Simulation summary

Ga₂KAsSe₂ (P4̄m2) was studied in r2SCAN+rVV10, where its volume of the unit cell equals 149.2 Å³ and its number of formula units Z equals 1. Within r2SCAN+rVV10, Cd7Sb2 (R-3m) is found to have a volume of the unit cell (hexagonal axes, Z = 3) of 665.8 Å³. Al₂Ni₄ZrHf (P6̄m2) was studied in DFT (PBEsol), where its volume of the unit cell (8 atoms) equals 113.2 Å³. Within PET-OMAD-S (machine-learned potential), In₃ZnAg₄La₂ (Amm2) is found to have a volume of the unit cell of 461.0 Å³, a number of atoms in the cell of 20 and a volume per atom of 23.05 Å³.